{"formula": "monoclinic LaY7O12", "sg": "C2/c", "case": "conduction electrons", "xc": "HSE06+SOC", "thermoelectric power at 600 K and a carrier density of 1e+18 cm⁻³ [μV/K]": -514, "thermoelectric power at 600 K and a carrier density of 1e+19 cm⁻³ [μV/K]": -318, "thermoelectric power at 600 K and a carrier density of 1e+20 cm⁻³ [μV/K]": -143, "thermoelectric power at 600 K and a carrier density of 1e+21 cm⁻³ [μV/K]": -42}
{"formula": "matlockite PbClF", "case": "conduction electrons", "xc": "HSE06+SOC", "thermoelectric power at 600 K and a carrier density of 1e+18 cm⁻³ [μV/K]": -504, "thermoelectric power at 600 K and a carrier density of 1e+19 cm⁻³ [μV/K]": -309, "thermoelectric power at 600 K and a carrier density of 1e+20 cm⁻³ [μV/K]": -141, "thermoelectric power at 600 K and a carrier density of 1e+21 cm⁻³ [μV/K]": -100}
{"formula": "wurtzite CdSe", "case": "conduction electrons", "xc": "r2SCAN+SOC", "thermoelectric power at 600 K and a carrier density of 1e+18 cm⁻³ [μV/K]": -298, "thermoelectric power at 600 K and a carrier density of 1e+19 cm⁻³ [μV/K]": -128}
{"formula": "triclinic Li3BP2O8", "sg": "P-1", "case": "holes", "xc": "r2SCAN+SOC", "remark": "The holes are so heavy that they may hop rather than move in bands, which the calculation assumes", "thermoelectric power at 600 K and a carrier density of 1e+18 cm⁻³ [μV/K]": 801, "thermoelectric power at 600 K and a carrier density of 1e+19 cm⁻³ [μV/K]": 603, "thermoelectric power at 600 K and a carrier density of 1e+20 cm⁻³ [μV/K]": 404, "thermoelectric power at 600 K and a carrier density of 1e+21 cm⁻³ [μV/K]": 206}
{"formula": "rhombohedral Y3In3HfSe8", "sg": "R-3m", "case": "holes", "xc": "HSE06+SOC", "thermoelectric power at 600 K and a carrier density of 1e+18 cm⁻³ [μV/K]": 411, "thermoelectric power at 600 K and a carrier density of 1e+19 cm⁻³ [μV/K]": 224, "thermoelectric power at 600 K and a carrier density of 1e+20 cm⁻³ [μV/K]": 78}
{"formula": "monoclinic Zn(NO3)2·2H2O", "sg": "P2_1/c", "case": "conduction electrons", "xc": "r2SCAN+SOC", "remark": "The electrons are so heavy that they may hop rather than move in bands, which the calculation assumes", "thermoelectric power at 600 K and a carrier density of 1e+18 cm⁻³ [μV/K]": -806, "thermoelectric power at 600 K and a carrier density of 1e+19 cm⁻³ [μV/K]": -607, "thermoelectric power at 600 K and a carrier density of 1e+20 cm⁻³ [μV/K]": -408, "thermoelectric power at 600 K and a carrier density of 1e+21 cm⁻³ [μV/K]": -208}
{"formula": "monoclinic CdZn2S3", "sg": "Cc", "case": "conduction electrons", "xc": "r2SCAN+SOC", "thermoelectric power at 600 K and a carrier density of 1e+18 cm⁻³ [μV/K]": -369, "thermoelectric power at 600 K and a carrier density of 1e+19 cm⁻³ [μV/K]": -183, "thermoelectric power at 600 K and a carrier density of 1e+20 cm⁻³ [μV/K]": -58}
{"formula": "orthorhombic AgTiF5", "sg": "Immm", "case": "holes", "xc": "r2SCAN+SOC", "thermoelectric power at 600 K and a carrier density of 1e+18 cm⁻³ [μV/K]": 822, "thermoelectric power at 600 K and a carrier density of 1e+19 cm⁻³ [μV/K]": 624, "thermoelectric power at 600 K and a carrier density of 1e+20 cm⁻³ [μV/K]": 426, "thermoelectric power at 600 K and a carrier density of 1e+21 cm⁻³ [μV/K]": 227}
{"formula": "CuAu-ordered CuInTe2", "sg": "P-4m2", "case": "holes", "xc": "HSE06+SOC", "thermoelectric power at 600 K and a carrier density of 1e+18 cm⁻³ [μV/K]": 526, "thermoelectric power at 600 K and a carrier density of 1e+19 cm⁻³ [μV/K]": 336, "thermoelectric power at 600 K and a carrier density of 1e+20 cm⁻³ [μV/K]": 160, "thermoelectric power at 600 K and a carrier density of 1e+21 cm⁻³ [μV/K]": 56}
{"formula": "orthorhombic ordered Ba0.75Ca0.25Se", "sg": "Cmmm", "case": "conduction electrons", "xc": "r2SCAN+SOC", "thermoelectric power at 600 K and a carrier density of 1e+18 cm⁻³ [μV/K]": -582, "thermoelectric power at 600 K and a carrier density of 1e+19 cm⁻³ [μV/K]": -385, "thermoelectric power at 600 K and a carrier density of 1e+20 cm⁻³ [μV/K]": -200, "thermoelectric power at 600 K and a carrier density of 1e+21 cm⁻³ [μV/K]": -64}
{"formula": "xenotime HoPO4", "case": "conduction electrons", "xc": "HSE06", "thermoelectric power at 600 K and a carrier density of 1e+18 cm⁻³ [μV/K]": -750, "thermoelectric power at 600 K and a carrier density of 1e+19 cm⁻³ [μV/K]": -552, "thermoelectric power at 600 K and a carrier density of 1e+20 cm⁻³ [μV/K]": -356, "thermoelectric power at 600 K and a carrier density of 1e+21 cm⁻³ [μV/K]": -171}
{"formula": "Au2Bi", "sg": "Fd-3m", "case": "electrons", "xc": "r2SCAN+SOC", "remark": "The undoped crystal's own electrons and holes change the coefficient by 10 μV/K or more up to 10²¹ per cm³ at 300 K, up to 10²¹ at 600 K and up to 10²¹ at 900 K, and the second set's often at heavier doping and lower temperature too. Those values hang on the overlap, and on giving electrons and holes the same relaxation time. r2SCAN can close a real gap", "thermoelectric power at 600 K and a carrier density of 1e+18 cm⁻³ [μV/K]": -1, "thermoelectric power at 600 K and a carrier density of 1e+19 cm⁻³ [μV/K]": -1, "thermoelectric power at 600 K and a carrier density of 1e+20 cm⁻³ [μV/K]": -1, "thermoelectric power at 600 K and a carrier density of 1e+21 cm⁻³ [μV/K]": -4}
{"formula": "cubic UO3", "sg": "Pm-3m", "case": "conduction electrons", "xc": "r2SCAN+SOC", "remark": "The undoped crystal's own electrons and holes change the coefficient by 10 μV/K or more up to 10¹⁹ per cm³ at 900 K, and the second set's often at heavier doping and lower temperature too. Those values, of which some even have their sign reversed, hang on the gap, and on giving electrons and holes the same relaxation time. r2SCAN usually makes a gap too narrow. HSE06 gives these bands a gap of 2.39 eV", "thermoelectric power at 600 K and a carrier density of 1e+18 cm⁻³ [μV/K]": -764, "thermoelectric power at 600 K and a carrier density of 1e+19 cm⁻³ [μV/K]": -569, "thermoelectric power at 600 K and a carrier density of 1e+20 cm⁻³ [μV/K]": -374, "thermoelectric power at 600 K and a carrier density of 1e+21 cm⁻³ [μV/K]": -196}
{"formula": "monoclinic PbC10N2H8Br2", "sg": "C2/m", "case": "conduction electrons", "xc": "HSE06+SOC", "thermoelectric power at 600 K and a carrier density of 1e+18 cm⁻³ [μV/K]": -681, "thermoelectric power at 600 K and a carrier density of 1e+19 cm⁻³ [μV/K]": -483, "thermoelectric power at 600 K and a carrier density of 1e+20 cm⁻³ [μV/K]": -285, "thermoelectric power at 600 K and a carrier density of 1e+21 cm⁻³ [μV/K]": -89}
{"formula": "MgBeS2", "sg": "Cm", "case": "holes", "xc": "r2SCAN+SOC", "thermoelectric power at 600 K and a carrier density of 1e+18 cm⁻³ [μV/K]": 678, "thermoelectric power at 600 K and a carrier density of 1e+19 cm⁻³ [μV/K]": 480, "thermoelectric power at 600 K and a carrier density of 1e+20 cm⁻³ [μV/K]": 286, "thermoelectric power at 600 K and a carrier density of 1e+21 cm⁻³ [μV/K]": 126}
{"formula": "monoclinic In2HfS3", "sg": "P2_1/m", "case": "conduction electrons", "xc": "HSE06+SOC", "thermoelectric power at 600 K and a carrier density of 1e+18 cm⁻³ [μV/K]": -30, "thermoelectric power at 600 K and a carrier density of 1e+19 cm⁻³ [μV/K]": -94, "thermoelectric power at 600 K and a carrier density of 1e+20 cm⁻³ [μV/K]": -151, "thermoelectric power at 600 K and a carrier density of 1e+21 cm⁻³ [μV/K]": -50}
{"formula": "orthorhombic Ba2Ge", "sg": "Pnma", "case": "holes", "xc": "r2SCAN+SOC", "remark": "The undoped crystal's own electrons and holes change the coefficient by 10 μV/K or more up to 10¹⁸ per cm³ at 300 K, up to 10¹⁹ at 600 K and up to 10²⁰ at 900 K, and the second set's often at heavier doping and lower temperature too. Those values, of which some even have their sign reversed, hang on the gap, and on giving electrons and holes the same relaxation time. r2SCAN usually makes a gap too narrow. HSE06 gives these bands a gap of 0.33 eV", "thermoelectric power at 600 K and a carrier density of 1e+19 cm⁻³ [μV/K]": 210, "thermoelectric power at 600 K and a carrier density of 1e+20 cm⁻³ [μV/K]": 181, "thermoelectric power at 600 K and a carrier density of 1e+21 cm⁻³ [μV/K]": 101}
{"formula": "monoclinic PtGeS3", "sg": "C2/m", "case": "holes", "xc": "HSE06+SOC", "thermoelectric power at 600 K and a carrier density of 1e+18 cm⁻³ [μV/K]": 598, "thermoelectric power at 600 K and a carrier density of 1e+19 cm⁻³ [μV/K]": 401, "thermoelectric power at 600 K and a carrier density of 1e+20 cm⁻³ [μV/K]": 209, "thermoelectric power at 600 K and a carrier density of 1e+21 cm⁻³ [μV/K]": 69}
{"formula": "rock-salt PbSe", "sg": "Fm-3m", "case": "conduction electrons", "xc": "HSE06+SOC", "thermoelectric power at 600 K and a carrier density of 1e+18 cm⁻³ [μV/K]": -88, "thermoelectric power at 600 K and a carrier density of 1e+19 cm⁻³ [μV/K]": -188, "thermoelectric power at 600 K and a carrier density of 1e+20 cm⁻³ [μV/K]": -93}
{"formula": "tetragonal Ca4GeP4", "sg": "P4_2/nmc", "case": "conduction electrons", "xc": "HSE06+SOC", "thermoelectric power at 600 K and a carrier density of 1e+18 cm⁻³ [μV/K]": -496, "thermoelectric power at 600 K and a carrier density of 1e+19 cm⁻³ [μV/K]": -301, "thermoelectric power at 600 K and a carrier density of 1e+20 cm⁻³ [μV/K]": -126}
{"formula": "tetragonal Bi3O2S3", "sg": "I4/mmm", "case": "holes", "xc": "r2SCAN+SOC", "remark": "The undoped crystal's own electrons and holes change the coefficient by 10 μV/K or more up to 10¹⁹ per cm³ at 300 K, up to 10²⁰ at 600 K and up to 10²¹ at 900 K, and the second set's often at heavier doping and lower temperature too. Those values, of which some even have their sign reversed, hang on the gap, and on giving electrons and holes the same relaxation time. r2SCAN usually makes a gap too narrow. HSE06 gives these bands a gap of 0.36 eV", "thermoelectric power at 600 K and a carrier density of 1e+18 cm⁻³ [μV/K]": -102, "thermoelectric power at 600 K and a carrier density of 1e+19 cm⁻³ [μV/K]": -88, "thermoelectric power at 600 K and a carrier density of 1e+20 cm⁻³ [μV/K]": 97, "thermoelectric power at 600 K and a carrier density of 1e+21 cm⁻³ [μV/K]": 114}
{"formula": "rhombohedral MgTe", "sg": "R3m", "case": "conduction electrons", "xc": "HSE06+SOC", "thermoelectric power at 600 K and a carrier density of 1e+18 cm⁻³ [μV/K]": -370, "thermoelectric power at 600 K and a carrier density of 1e+19 cm⁻³ [μV/K]": -185, "thermoelectric power at 600 K and a carrier density of 1e+20 cm⁻³ [μV/K]": -93}
{"formula": "cubic antiperovskite Ca3PN", "case": "holes", "xc": "r2SCAN+SOC", "thermoelectric power at 600 K and a carrier density of 1e+18 cm⁻³ [μV/K]": 565, "thermoelectric power at 600 K and a carrier density of 1e+19 cm⁻³ [μV/K]": 368, "thermoelectric power at 600 K and a carrier density of 1e+20 cm⁻³ [μV/K]": 185, "thermoelectric power at 600 K and a carrier density of 1e+21 cm⁻³ [μV/K]": 62}
{"formula": "vacancy-ordered double perovskite Cs2HfI6", "case": "holes", "xc": "r2SCAN+SOC", "thermoelectric power at 600 K and a carrier density of 1e+18 cm⁻³ [μV/K]": 713, "thermoelectric power at 600 K and a carrier density of 1e+19 cm⁻³ [μV/K]": 515, "thermoelectric power at 600 K and a carrier density of 1e+20 cm⁻³ [μV/K]": 322, "thermoelectric power at 600 K and a carrier density of 1e+21 cm⁻³ [μV/K]": 153}
{"formula": "monoclinic Li3NbO4", "sg": "P2/c", "case": "holes", "xc": "HSE06+SOC", "thermoelectric power at 600 K and a carrier density of 1e+18 cm⁻³ [μV/K]": 805, "thermoelectric power at 600 K and a carrier density of 1e+19 cm⁻³ [μV/K]": 607, "thermoelectric power at 600 K and a carrier density of 1e+20 cm⁻³ [μV/K]": 409, "thermoelectric power at 600 K and a carrier density of 1e+21 cm⁻³ [μV/K]": 218}
{"formula": "monoclinic Ca2Ag3TaO6", "sg": "C2/m", "case": "conduction electrons", "xc": "r2SCAN+SOC", "thermoelectric power at 600 K and a carrier density of 1e+18 cm⁻³ [μV/K]": -535, "thermoelectric power at 600 K and a carrier density of 1e+19 cm⁻³ [μV/K]": -339, "thermoelectric power at 600 K and a carrier density of 1e+20 cm⁻³ [μV/K]": -158, "thermoelectric power at 600 K and a carrier density of 1e+21 cm⁻³ [μV/K]": -54}
{"formula": "orthorhombic Ca3Rh8B6", "sg": "Fmmm", "case": "holes", "xc": "r2SCAN+SOC", "remark": "The undoped crystal's own electrons and holes change the coefficient by 10 μV/K or more up to 10²¹ per cm³ at 300 K, up to 10²¹ at 600 K and up to 10²¹ at 900 K, and the second set's often at heavier doping and lower temperature too. Those values, of which some even have their sign reversed, hang on the overlap, and on giving electrons and holes the same relaxation time. r2SCAN can close a real gap", "thermoelectric power at 600 K and a carrier density of 1e+18 cm⁻³ [μV/K]": -1, "thermoelectric power at 600 K and a carrier density of 1e+19 cm⁻³ [μV/K]": -1, "thermoelectric power at 600 K and a carrier density of 1e+20 cm⁻³ [μV/K]": -1, "thermoelectric power at 600 K and a carrier density of 1e+21 cm⁻³ [μV/K]": -4}
{"formula": "monoclinic TeSe2O6", "sg": "P2_1/c", "case": "holes", "xc": "HSE06+SOC", "thermoelectric power at 600 K and a carrier density of 1e+18 cm⁻³ [μV/K]": 615, "thermoelectric power at 600 K and a carrier density of 1e+19 cm⁻³ [μV/K]": 417, "thermoelectric power at 600 K and a carrier density of 1e+20 cm⁻³ [μV/K]": 226, "thermoelectric power at 600 K and a carrier density of 1e+21 cm⁻³ [μV/K]": 65}
{"formula": "orthorhombic ScB2C2", "sg": "Pbam", "case": "conduction electrons", "xc": "r2SCAN+SOC", "remark": "The undoped crystal's own electrons and holes change the coefficient by 10 μV/K or more up to 10²¹ per cm³ at 300 K, up to 10²¹ at 600 K and up to 10²¹ at 900 K, and the second set's often at heavier doping and lower temperature too. Those values hang on the overlap, and on giving electrons and holes the same relaxation time. r2SCAN can close a real gap", "thermoelectric power at 600 K and a carrier density of 1e+18 cm⁻³ [μV/K]": -5, "thermoelectric power at 600 K and a carrier density of 1e+19 cm⁻³ [μV/K]": -5, "thermoelectric power at 600 K and a carrier density of 1e+20 cm⁻³ [μV/K]": -5, "thermoelectric power at 600 K and a carrier density of 1e+21 cm⁻³ [μV/K]": -4}
{"formula": "orthorhombic BaAlH5", "sg": "Pna2_1", "case": "holes", "xc": "r2SCAN+SOC", "thermoelectric power at 600 K and a carrier density of 1e+18 cm⁻³ [μV/K]": 613, "thermoelectric power at 600 K and a carrier density of 1e+19 cm⁻³ [μV/K]": 415, "thermoelectric power at 600 K and a carrier density of 1e+20 cm⁻³ [μV/K]": 223, "thermoelectric power at 600 K and a carrier density of 1e+21 cm⁻³ [μV/K]": 71}
{"formula": "monoclinic IrBiP", "sg": "P2_1/c", "case": "holes", "xc": "r2SCAN+SOC", "remark": "The undoped crystal's own electrons and holes change the coefficient by 10 μV/K or more up to 10¹⁸ per cm³ at 300 K, up to 10¹⁹ at 600 K and up to 10²⁰ at 900 K, and the second set's often at heavier doping and lower temperature too. Those values, of which some even have their sign reversed, hang on the gap, and on giving electrons and holes the same relaxation time. r2SCAN usually makes a gap too narrow. HSE06 gives these bands a gap of 0.44 eV", "thermoelectric power at 600 K and a carrier density of 1e+18 cm⁻³ [μV/K]": 40, "thermoelectric power at 600 K and a carrier density of 1e+19 cm⁻³ [μV/K]": 181, "thermoelectric power at 600 K and a carrier density of 1e+20 cm⁻³ [μV/K]": 230, "thermoelectric power at 600 K and a carrier density of 1e+21 cm⁻³ [μV/K]": 85}
{"formula": "Ta2PdSe6", "sg": "C2/m", "case": "holes", "xc": "r2SCAN+SOC", "remark": "The undoped crystal's own electrons and holes change the coefficient by 10 μV/K or more up to 10²⁰ per cm³ at 300 K, up to 10²⁰ at 600 K and up to 10²¹ at 900 K, and the second set's often at heavier doping and lower temperature too. Those values, of which some even have their sign reversed, hang on the overlap, and on giving electrons and holes the same relaxation time. r2SCAN can close a real gap", "thermoelectric power at 600 K and a carrier density of 1e+18 cm⁻³ [μV/K]": -15, "thermoelectric power at 600 K and a carrier density of 1e+19 cm⁻³ [μV/K]": -15, "thermoelectric power at 600 K and a carrier density of 1e+20 cm⁻³ [μV/K]": -12, "thermoelectric power at 600 K and a carrier density of 1e+21 cm⁻³ [μV/K]": 8}